First-principles data

compound & space group & method & remark & result \\
\hline
Pt$_{2}$SrZn$_{3}$ & P6/mmm, hexagonal & PBEsol & - & cell volume V (6 atoms) 107.7 Å³ \\
Pt$_{2}$Ta & Immm, orthorhombic & LDA & - & cell volume V 92.14 Å³; number of formula units Z 2; volume per atom 15.36 Å³ \\
C$_{4}$Nb$_{3}$V$_{3}$ & Amm2, orthorhombic & LDA & - & cell volume V (20 atoms) 206.8 Å³ \\
HO$_{2}$Rh & Pmn2$_{1}$, orthorhombic & optB86b-vdW & - & cell volume V (8 atoms) 66.16 Å³; volume per atom 8.270 Å³ \\
AlCdNiZr & P$\bar{6}$m2, hexagonal & r2SCAN+rVV10 & - & cell volume V (8 atoms) 136.4 Å³ \\
W2SO5 & P4mm & r2SCAN & - & cell volume V (8 atoms) 144.2 Å³ \\
Pt$_{10}$Rh$_{23}$Ta$_{7}$ & P$\bar{6}$m2, hexagonal & PBEsol & - & cell volume V 576.4 Å³; number of atoms in the cell 40 \\
B20 NiSi & P213 & PET-MAD-S 1.6 (machine-learned potential) & - & cell volume V (Z = 4) 89.35 Å³; volume per atom 11.17 Å³ \\
Fe$_{6}$Ge$_{6}$Mn & P6/mmm, hexagonal & PBEsol & - & cell volume V (13 atoms) 166.0 Å³ \\
Al$_{8}$Mn$_{4}$Ti & I4/mmm, tetragonal & BLYP & - & cell volume V (26 atoms) 378.2 Å³ \\
GaLa$_{2}$N$_{3}$ & C2/c, monoclinic & r2SCAN+rVV10 & - & cell volume V 739.7 Å³; number of atoms in the cell 48; volume per atom 15.41 Å³ \\
As$_{2}$MgSb$_{2}$Si$_{2}$Zn & C2, monoclinic & HSE06 & - & cell volume V 408.9 Å³; number of formula units Z 2; volume per atom 25.56 Å³ \\
Be$_{4}$NaPt$_{5}$ & P4/mmm, tetragonal & r2SCAN & - & cell volume V (Z = 1) 126.3 Å³; volume per atom 12.63 Å³ \\
AsBiSr$_{3}$ & Pm$\bar{3}$m, cubic & PBEsol & - & cell volume V (Z = 1) 195.1 Å³ \\
CdSe$_{4}$TeZn$_{4}$ & Cm, monoclinic & PBEsol & - & cell volume V 489.6 Å³; number of formula units Z 2 \\
ZrSn3S7Se & P3m1 & LDA & - & cell volume V (12 atoms) 261.0 Å³; volume per atom 21.75 Å³ \\
MgSSeZn & Pna2$_{1}$, orthorhombic & r2SCAN+rVV10 & - & cell volume V 360.2 Å³; number of formula units Z 4 \\
Nb3V3C5N & P4/mmm & r2SCAN+D3(BJ) & - & cell volume V 120.7 Å³; number of formula units Z 1 \\
O$_{4}$Pb$_{3}$Sr & I4mm, tetragonal & PBEsol & doubtful: it relaxed to a cell whose proportions differ from the given one's by over 8% & cell volume V 315.0 Å³; number of formula units Z 2; volume per atom 19.69 Å³ \\
Au$_{3}$Lu$_{3}$Sb$_{4}$ & I$\bar{4}$3d, cubic & r2SCAN & - & cell volume V (40 atoms) 941.2 Å³ \\
AsGa$_{4}$InP$_{4}$ & Cm, monoclinic & PET-MAD-S 1.6 (machine-learned potential) & - & cell volume V 434.7 Å³; number of formula units Z 2; volume per atom 21.74 Å³ \\
CsSb2F7 & C2/m & r2SCAN & - & cell volume V 386.4 Å³; number of atoms in the cell 20 \\
BrCuLaO$_{7}$Ta$_{2}$ & P4/mmm, tetragonal & r2SCAN & - & cell volume V (Z = 1) 177.4 Å³ \\
Al$_{4}$AsInSb$_{4}$ & Imm2, orthorhombic & r2SCAN & - & cell volume V 583.8 Å³; number of formula units Z 2; volume per atom 29.19 Å³ \\
S$_{21}$Ti$_{20}$ & Pmm2, orthorhombic & r2SCAN+D3 & - & cell volume V (Z = 1) 605.6 Å³ \\
LiScTi2O6 & R3 & r2SCAN & - & cell volume V (hexagonal axes) 316.2 Å³; number of formula units Z 3 \\
AsIn$_{5}$P$_{4}$ & R3m, rhombohedral & MACE-MPA-0 (machine-learned potential) & - & cell volume V (hexagonal axes) 817.7 Å³; number of formula units Z 3; volume per atom 27.26 Å³ \\
BeCd$_{4}$S$_{2}$Se$_{3}$ & Imm2, orthorhombic & PBEsol & - & cell volume V (20 atoms) 484.0 Å³; volume per atom 24.20 Å³ \\
C12H10Br2O6 & P21/c & r2SCAN+rVV10 & - & cell volume V 676.8 Å³; number of formula units Z 2 \\
Nb$_{6}$WZn & I4/mmm, tetragonal & r2SCAN & - & cell volume V 277.5 Å³; number of formula units Z 2 \\
cubic P$_{2}$Si & - & vdW-DF3-opt2 & - & cell volume V (Z = 4) 188.3 Å³ \\
SeTe$_{4}$Zn$_{5}$ & R3m, rhombohedral & r2SCAN & - & cell volume V (hexagonal axes) 822.6 Å³; number of formula units Z 3 \\